{"compound": "rhombohedral AlGaO3", "space_group": "R-3", "method": "MACE-MPA-0 (machine-learned potential)", "conventional cell volume (hexagonal axes) [Å³]": 301.1, "number of atoms in the cell": 30}
{"compound": "orthorhombic LiMgZr4N6", "space_group": "Pmmm", "method": "r2SCAN meta-GGA", "unit-cell volume [Å³]": 139.6, "number of formula units Z": 1, "volume per atom [Å³]": 11.63}
{"compound": "Be3CdO4", "space_group": "Amm2", "method": "DFT (PBEsol)", "unit cell volume [Å³]": 150.0, "number of atoms in the cell": 16}
{"compound": "rhombohedral NaCa3Ta4N8", "space_group": "R-3m", "method": "DFT (PBEsol)", "volume of the unit cell (hexagonal axes, 48 atoms) [Å³]": 564.6}
{"compound": "In3GaTe2Se2", "space_group": "Pm", "method": "HSE06+D3", "unit cell volume [Å³]": 515.3, "number of formula units Z": 2}
{"compound": "trigonal Ca2AsCl", "space_group": "P3m1", "method": "DFT (PBE)", "unit cell volume [Å³]": 120.2, "number of atoms in the cell": 4, "volume per atom [Å³]": 30.05}
{"compound": "monoclinic MgCdSn2O4", "space_group": "Pm", "method": "rev-vdW-DF2", "volume of the conventional unit cell [Å³]": 134.5, "number of formula units Z": 1, "volume per atom [Å³]": 16.81}
{"compound": "Sr2GaTaO6", "space_group": "R-3", "method": "r2SCAN meta-GGA", "volume of the unit cell (hexagonal axes, 30 atoms) [Å³]": 367.8}
{"compound": "Rb2GeF6", "space_group": "P63mc", "method": "DFT (PBE)", "cell volume V [Å³]": 320.6, "number of formula units Z": 2}
{"compound": "AgMgGaSe3", "space_group": "Cm", "method": "r²SCAN+rVV10", "cell volume [Å³]": 300.8, "number of atoms in the cell": 12, "volume per atom [Å³]": 25.07}
{"compound": "Hg2SSe", "space_group": "P-4m2", "method": "DFT (PBE)", "conventional cell volume (4 atoms) [Å³]": 115.5, "volume per atom [Å³]": 28.88}
{"compound": "orthorhombic CuIrAl", "space_group": "Pmmm", "method": "DFT (PBEsol)", "unit cell volume [Å³]": 48.19, "number of formula units Z": 1}